Simulation summary

[r2SCAN] C-type gadolinium oxide: specific heat (300 K) = 0.290 J/g·K
[r2SCAN] inverse spinel Zn2SnO4 (Imma): specific heat (300 K) = 0.443 J/g·K